We ran r²SCAN0 on Cd6TeSe5 (Cm) and found that its energy of mixing from CdSe and CdTe in the R3m structure is 9.967 meV/atom.